DFT results

We ran DFT-PBEsol on orthorhombic PtYbGe [Pnma] and found that its cell volume (Z = 4) is 224.0 Å³.
When tetragonal HgRb2GeSe4 [I-4] is calculated with DFT-r2SCAN, the volume of the unit cell is 520.7 Å³ and the number of atoms in the cell is 16.
We ran DFT-r2SCAN on monoclinic La3SrSbSe4 [P2/m] and found that its unit cell volume (Z = 2) is 621.4 Å³.
When orthorhombic GaCu3Ni3Ta [Pmmm] is calculated with MACE-MPA-0 (machine-learned potential), the unit-cell volume (8 atoms) is 100.1 Å³ and the volume per atom is 12.51 Å³.
We ran r²SCAN+U on rhombohedral Ni3CaCs4F12 [R-3m] and found that its volume of the conventional unit cell (hexagonal axes) is 1008 Å³ and its number of formula units Z is 3.
When orthorhombic Cd2BeO3 [Cmc2_1] is calculated with SevenNet-l3i5 (machine-learned potential), the unit cell volume (24 atoms) is 300.7 Å³ and the volume per atom is 12.53 Å³.
When cubic HfTlAg3S4 [P-43m] is calculated with BEEF-vdW, the unit cell volume is 260.6 Å³ and the number of atoms in the cell is 9.
We ran r²SCAN+rVV10 on orthorhombic Bi2LaCs3 [Ibam] and found that its unit cell volume is 1298 Å³ and its number of formula units Z is 4.
We ran DFT-r2SCAN on trigonal Ru7C [P-3m1] and found that its cell volume (Z = 2) is 202.2 Å³.
We ran r²SCAN+U on La2CuRhO6 [P-1] and found that its unit cell volume (10 atoms) is 123.0 Å³ and its volume per atom is 12.30 Å³.
When orthorhombic Pd2SrH3 [Immm] is calculated with DFT-PBEsol, the cell volume (Z = 2) is 138.6 Å³.
We ran r²SCAN+D3(BJ) on Hf2TaSe4Te2 [P3m1] and found that its unit-cell volume is 232.6 Å³, its number of formula units Z is 1 and its volume per atom is 25.84 Å³.
We ran DFT-r2SCAN on Fe3Ge [Fm-3m] and found that its unit cell volume is 190.4 Å³, its number of formula units Z is 4 and its volume per atom is 11.90 Å³.
When D022 tantalum trialuminide is calculated with DFT-PBE, the volume of the unit cell is 127.2 Å³ and the number of formula units Z is 2.
We ran DFT-PBE on IrCu [P4/mmm] and found that its unit-cell volume is 26.87 Å³ and its number of formula units Z is 1.
We ran DFT-r2SCAN on triclinic SiCP2 [P1] and found that its volume of the unit cell (16 atoms) is 256.0 Å³.